## Na3As-type sodium antimonide
GGA-PBEsol results
unit cell volume (Z = 2): 229.8 Å³
volume per atom: 28.73 Å³

## As$_{2}$S$_{3}$ (arsenic(III) sulfide) (C2/m)
PET-OMAD-S+D3(BJ) (machine-learned potential) results
unit cell volume: 381.0 Å³
number of formula units Z: 4

## ZrO(OH)$_{2}$ (P2$_{1}$/c)
r²SCAN results
unit cell volume (24 atoms): 214.8 Å³

## W$_{6}$PtAl (Pm$\bar{3}$)
PET-OMat-S (machine-learned potential) results
unit cell volume: 127.0 Å³
number of atoms in the cell: 8
volume per atom: 15.87 Å³